First-principles data

Co2La2SiC in #71 was studied in r²SCAN, where its states at the Fermi level per eV per atom of its element (La 5d) equals 0.59, its states at the Fermi level per eV per atom of its element (La 4f) equals 0.063, its states at the Fermi level per eV per atom of its element (Co 3d) equals 0.66, its states at the Fermi level per eV per atom of its element (Si 3p) equals 0.32 and its states at the Fermi level per eV per atom of its element (C 2p) equals 0.20.
Ti2YLiO6 in #146 (+1% axial strain along [11-20] at fixed cross-section) was studied in PBEsol (remark: doubtful), where its hole mass (harmonic mean over directions) equals 7.236 m_e.
rock-salt MgSe in Fm-3m was studied in PBEsol on HSE06 bands+SOC, where its electron mobility at 300 K (mean over directions) equals 139.4 cm²/(V s) and its hole mobility at 300 K (mean over directions) equals 22.52 cm²/(V s).
Pnnm PtGe2(101) on P21/c La2SiO5(010) was studied in r²SCAN+rVV10, where its shortest distance across equals 1.91 Å and its interface dipole equals 1.47 eV.